Ta<sub>2</sub>MgO<sub>6</sub> in Pbcn, #60 by PBE0 → net magnetic moment 0.0 μB/atom
Pt<sub>3</sub>Sr<sub>2</sub> in R-3m, #166 by r2SCAN meta-GGA → formation energy -0.8 eV/atom
Zr3MoC2N2 in P-6m2 by r²SCAN+D3(BJ)-ATM → density of states within about 0.2 eV of the Fermi level 0.218 states/eV per atom
MnRuRhGe in F-43m by HSE12 → net magnetic moment 1.1 μB/atom
InRbS<sub>2</sub> in C2/c, #15 by DFT (PBEsol) → formation energy -1.0 eV/atom
InPTe4 in P-42c by r²SCAN+rVV10 → energy above hull 132 meV/atom, cohesive energy 2.75 eV/atom, density 4.90 g/cm³, formation energy with spin-orbit coupling -0.048 eV/atom
MgS<sub>2</sub>O<sub>6</sub>F<sub>2</sub> in P-3, #147 by r²SCAN+rVV10 → elastic constant (C15) -1.1 GPa
ZnMn<sub>2</sub>Ge in P4/mmm, #123 by r2SCAN meta-GGA → largest spin moment within a sphere 3.51 μB, best other order less best altermagnet -2.6 meV per magnetic atom
Au<sub>2</sub>PdSc<sub>3</sub> in P4/mmm, #123 by r2SCAN meta-GGA → shear modulus 38.0 GPa, Young's modulus 103 GPa, Poisson ratio 0.35, density 9.31 g/cm³, hydrostatic bulk modulus 118 GPa, universal anisotropy index 0.26
GdNi3 in R-3m, (0001) surface, ending in Ni over Gd and, on the other side, ending in Gd over 3 Ni by r2SCAN meta-GGA → mean surface energy 1.57 J/m², mean tensile surface stress averaged over directions 3.4 N/m
InNbTaB in P-3m1, #164, using the TaNbInC cell parameters by DFT-LDA → density of states within about 0.2 eV of the Fermi level 0.226 states/eV per atom
C<sub>17</sub>H<sub>15</sub>ClO<sub>3</sub>S in P-1, #2 by r²SCAN + spin-orbit coupling → valence spin splitting 0.00 meV, valence spin splitting coefficient α 0.00 eV Å, conduction spin splitting 0.00 meV, conduction spin splitting coefficient α 0.00 eV Å
ZnBa<sub>2</sub>N<sub>2</sub> in I4/mmm, #139 by r2SCAN meta-GGA → density 5.43 g/cm³, energy above competing phases -55 meV/atom, cohesive energy 3.64 eV/atom
Sr2CoMoO6 in C2/m by r²SCAN+U → electrons per atom (filled shells, Co 3d) 7.1, band centre from the valence band top (filled shells, Co 3d) -2.62 eV, electrons per atom (filled shells, Mo 4d) 3.3, band centre from the valence band top (filled shells, Mo 4d) -5.00 eV, electrons per atom (filled shells, O 2p) 5.1, band centre from the valence band top (filled shells, O 2p) -2.94 eV
Ag<sub>2</sub>Au<sub>5</sub>Zr in I4/mmm, #139 by r2SCAN meta-GGA → reflectance at 589 nm 57.62 %, extinction coefficient at 193 nm 1.697
Sc2ZrZnC in P4/mmm by PET-MAD-S 1.6 (machine-learned potential) → volume 18 Å³/atom
SnLaSe in P4/nmm, #129 by r²SCAN+rVV10 → computed band gap with spin-orbit coupling 0.00 eV
K5Nb(CN)8 in I-4 by r2SCAN meta-GGA (remark: has imaginary modes) → most imaginary phonon frequency -19 cm-1, highest phonon frequency 2151 cm-1
Al<sub>3</sub>Cu<sub>2</sub>Ta in P4mm, #99 by HSE06 hybrid DFT → computed band gap 0.0 eV
C<sub>8</sub>H<sub>10</sub>Br<sub>2</sub>MnN<sub>4</sub>O<sub>2</sub> in C2/c, #15 by r²SCAN+rVV10 shifted to the HSE06 gap → refractive index at long wavelengths 1.80, electronic permittivity 3.24, refractive index at 589 nm 1.86, birefringence at long wavelengths 0.125, birefringence at 589 nm 0.130, Abbe number 14
Sn<sub>3</sub>Au<sub>8</sub>Ca<sub>3</sub> in P-1, #2, neutral Sn<sub>Ca</sub> center (next to 12 Au and 4 Sn), 28-atom supercell, referenced to the pure elements by vdW-DF2 (remark: doubtful: it includes the strain energy of another functional's geometry) → formation energy 2.5 eV
zircon-type HfSiO<sub>4</sub>, P<sub>Si</sub>–P<sub>Si</sub> complex by HSE06 hybrid DFT (remark: some electrons of P_Si–P_Si(-6) may be the host's own; P_Si–P_Si(-6) may not be converged; the host may rearrange around P_Si–P_Si(-6); some electrons of P_Si(-5) may be the host's own; P_Si(-5) may not be converged) → binding energy (positive if they attract) (Fermi level at the conduction band's bottom) -2.34 eV
Mn<sub>4</sub>CsCl<sub>9</sub> in I4<sub>1</sub>/a, #88 by r²SCAN+U+rVV10 → elastic constant (C16) -1.8 GPa
SbN<sub>3</sub> in R3, #146 by HSE06 hybrid DFT → computed band gap 1.2 eV
Sr<sub>4</sub>As<sub>2</sub>O in I4mm, #107 by r2SCAN meta-GGA → lowest optical phonon at the zone centre (negative if imaginary) 50.74 cm⁻¹, mean electronic relative permittivity 6.704, long-wavelength refractive index (mean over directions) 2.589
Cu(100) [Fm-3m]/Ba<sub>5</sub>Sb<sub>4</sub>(100) [Cmce] interface by r²SCAN+rVV10 (remark: this method failed a lab check: work of separation) → work of separation 1.64 J/m²
Ir<sub>2</sub>GaBiS<sub>6</sub> in P2<sub>1</sub>/m, #11, Si<sub>Ga</sub> center by r²SCAN with HSE06 band edges → transition level above valence band (+1/0) 1.60 eV, transition level below conduction band (+1/0) 0.05 eV, transition level above valence band (0/-1) 1.62 eV, transition level below conduction band (0/-1) 0.02 eV
Fe<sub>3</sub>Ta<sub>2</sub>Ge in R-3m, #166, (10-17)-oriented surface by r2SCAN meta-GGA → work function 4.1 eV
Ti5Ga2Ge in I4/mcm by r2SCAN meta-GGA → field gradient Vzz (Ga) -4.02 ×10²¹ V/m², field gradient's asymmetry (Ga) 0.42, quadrupole coupling size (Ga) 16.6 MHz, highest NQR line (Ga) 8.55 MHz, field gradient Vzz (Ge) 1.75 ×10²¹ V/m², field gradient's asymmetry (Ge) 0.00
Sn<sub>6</sub>Rh<sub>7</sub>Y<sub>4</sub> in Im-3m, #229 by r2SCAN meta-GGA (remark: metallic, and in good metals electrons carry most of the heat) → electronic thermal conductivity by Wiedemann Franz at 300 K 19 W/(m K), bulk over shear modulus 1.76, longitudinal sound speed 5.01 km/s, transverse sound speed 2.85 km/s, mean sound speed 3.16 km/s, Debye temperature 349 K, minimum lattice thermal conductivity 0.82 W/(m K)
TlAt in Fm-3m, #225, (001)-oriented surface, t<sub>film</sub> = 10.5 Å by HISS → surface ionization energy 5.7 eV
FeB<sub>2</sub> in Pnma, #62, (110)-oriented surface, B termination above FeB by r2SCAN meta-GGA → computed gap at face 0.00 eV